Computed values

According to HSE06, K₄CaPu₃O₈ [R3̄m] has a computed bandgap Eg for a single spin orientation of 5.48 eV.
At the r²SCAN level, Ta₅WRu₄ [P4/mmm] shows a total magnetic moment per atom of 0.1 Bohr magnetons per atom.
At the r²SCAN level, MgPd₆Ag₂ [P4₂/mnm] shows a real part of the dielectric constant at a wavelength of 633 nm of -9.0 and an imaginary dielectric function ε2(633 nm) of 17.
According to r²SCAN, TmCuS₂ [Pnma] (300 K) has a median mean free path of heat-carrying phonons of 39 nm, a median heat-carrier speed of 2.1 km s⁻¹ and a median phonon scattering time for heat-carrying modes of 14 ps.
At the HSE06 level, C5H6O7U [P21] shows a computed bandgap energy of 4.5 eV.
At the r2SCAN+rVV10 level, C₁₂H₈O₁₄Sr₂ [P1̄] shows a number of electrons in occupied 1s states per H atom of 0.4, a mean energy of the filled hydrogen 1s states measured from the valence band edge of -6.58 eV, a number of electrons in occupied 2p states per C atom of 2.2, a mean energy of the filled carbon 2p states measured from the valence band edge of -5.31 eV, a number of electrons in occupied 2p states per O atom of 4.8 and a mean energy of the filled oxygen 2p states measured from the valence band edge of -3.37 eV.
At the r2SCAN+rVV10 level, a random alloy of Mo(S₀.₇₄₂₅Te₀.₂₅₇₅)₂ [R3m] shows an alloy mixing energy E_mix of 21.6 meV per atom, an Ω (regular solution model) of 0.169 eV per shared site, a theoretical density of 5.62 g/cc and a relative excess volume V^E/V_Vegard of 3.8 %.
At the r²SCAN level, Cr₂RhC [R3m] (remark: The state that began with all its spins parallel has moments of quite other sizes and reversed spins on Cr2, and lies 44 meV per spin above this order in r2SCAN, which is far less than spins in those directions do in the model. So its spins don't follow the model, and none of these values can be relied on) shows a Curie-Weiss temperature θCW of -390 K.
According to r²SCAN, Hg₆TiP₄Cl₇ [Pa3̄] has an energy above hull (E_hull) of 0.0 meV per atom, a cohesive energy of 2.48 eV per atom, a theoretical density of 6.46 g/cc and a ΔHf (incl. SOC) of -0.816 eV per atom.
At the r2SCAN+rVV10 level, cubic NbN(100)/tetragonal BaTiO₃(100) (remark: this method failed a lab check: work of separation) shows a separation work of 1.79 J/m^2.
At the r²SCAN level, Cu12ZnGa3 [P4/mmm] shows a bulk modulus of 149 GPa.
According to the study of a defect (r2SCAN, along one configuration coordinate), K substituting for Ba in BaPbSe₂ [C2/c] has a full width at half height of the defect luminescence band at 300 K of 0.36 eV and a Huang-Rhys factor of the defect of 29.0.
According to r²SCAN, La₄PdAl [P2₁/m] has an imaginary part of the interband dielectric function at 0.5 eV of 78, an imaginary part of the interband dielectric function at 0.75 eV of 55, an imaginary part of the interband dielectric function at 1 eV of 41, an imaginary part of the interband dielectric function at 1.25 eV of 36, an imaginary part of the interband dielectric function at 1.5 eV of 34 and an imaginary part of the interband dielectric function at 2 eV of 22.
At the r2SCAN+rVV10 level, In₃Te₃I [Pnma] shows a conduction-band effective mass of 0.29 m0.
At the r²SCAN level, Ba2Au4GaSn3 [P-4m2] shows a bare intraband plasma frequency ħω_p of 4.84 eV, a smallest eigenvalue of the unscreened plasma frequency tensor of 3.89 eV, a lowest bulk plasmon energy of 10.83 eV, a localized surface plasmon resonance quality factor −ε1/ε2 at 633 nm of 0.29, a solar absorptance at zero transmittance of 39 % and a light transmittance τv of a 10 nm layer of 31 %.
According to r²SCAN, Ba₂PdGe₃ [Fmmm] has an EFG tensor eigenvalue Vzz for Pd of 13.1 ×10²¹ V/m², an asymmetry parameter of the electric field gradient at Pd of 0.02, a modulus of the palladium nuclear quadrupole coupling e²Qq/h of 210 MHz and a maximum palladium nuclear quadrupole resonance (NQR) frequency of 62.9 MHz.
According to r2SCAN+rVV10, the (311) surface of zinc-blende InAs [F-43m] has a surface energy γ of 0.8 J/m^2. In the lab, InAs (F-43m) shows a surface energy of 0.43 J/m² (single crystal, (110) face, indentation).
According to r2SCAN+rVV10, cubic NbN(100)/rhombohedral Al₂O₃(011̄2) has a shortest interfacial contact distance of 2.09 Å and an interface dipole Δ of -0.561 eV.
At the r²SCAN level, Zr₃NbAl₂C₂ [P3m1] shows an imaginary part of the interband dielectric function at 3 eV of 13 and an imaginary part of the interband dielectric function at 5 eV of 11.
According to HSE06+SOC, electrons in hexagonal LaBr3 [P63/m] has a (S²σ/τ)_max at T = 300 K of 4.0 ×10¹⁰ W/(m K² s) and a (S²σ/τ)_max at T = 900 K of 20 ×10¹⁰ W/(m K² s).
According to r²SCAN, HfTiMn₂ [P4/mmm] has a Drude plasma frequency of 5.88 eV, an rms band velocity at the Fermi level of 4.11 ×10⁵ m/s, a resistivity–mean free path product (ρλ) of 6.60 ×10⁻¹⁶ Ω m², a smallest principal plasma frequency of 5.83 eV, a maximum plasma frequency of 6.00 eV and a resistivity–mean free path product along the best axis of 6.04 ×10⁻¹⁶ Ω m².
At the LDA level, C10H8BCl2N2 [P-1] (at 1 GPa) (remark: doubtful: the gap is so narrow that the bands may be crossed or inverted) shows a computed bandgap energy of 0.1 eV.
According to PBEsol, gallium(III) sulfide [Imm2] has a lowest zone-centre optic mode frequency (negative when imaginary) of 77.14 cm-1.
At the r2SCAN+U level, BaCo₄Sb₂O₁₂ [I4/m] (remark: without LO-TO splitting) shows a highest Γ-point phonon frequency of 804 cm-1.
According to r²SCAN, In₅Ga₂ [P4/mbm] has an EFG tensor eigenvalue Vzz for Ga of -2.02 ×10²¹ V/m², an asymmetry parameter of the electric field gradient at Ga of 0.54, a modulus of the gallium nuclear quadrupole coupling e²Qq/h of 8.37 MHz and a maximum gallium nuclear quadrupole resonance (NQR) frequency of 4.38 MHz.
According to r2SCAN+rVV10, Im-3m W(110) on P4/nbm BaAl2Te4(100) has a shortest interfacial contact distance of 2.63 Å and an interface dipole Δ of -0.266 eV.
According to r2SCAN+rVV10, NaTlNpCl₆ [P3̄1c] has a shortest Np–Cl distance of 2.61 Å, a shortest Na–Cl distance of 2.77 Å and a shortest Tl–Cl distance of 3.14 Å.
At the r2SCAN+rVV10 level, FrZnAmTe₃ [Cmcm] shows a modulus of the Am atomic spin moment with SO coupling of 6.00 Bohr magnetons.
According to r2SCAN+U+rVV10, V₃BrCl₇ [Cm] has a formation enthalpy of -1.5 eV per atom.
At the r2SCAN+rVV10 level, Sr₂SiSe₂S₂ [P2₁/m] shows an energy above hull (E_hull) of 0.0 meV per atom, a cohesive energy of 4.64 eV per atom and a theoretical density of 3.95 g/cc.
At the r2SCAN+U level, FeCr₃(PO₄)₆ [P1] shows a number of electrons in occupied 2p states per O atom of 4.9 and a barycentre of the filled part of the O 2p band referenced to the Fermi energy of -3.27 eV.
According to WC, infinite-layer SrCuO₂ [P4/mmm] has a DOS within ~0.2 eV of EF of 0.177 states/eV per atom and a ⟨vF⟩ of 6.823 10⁵ m/s.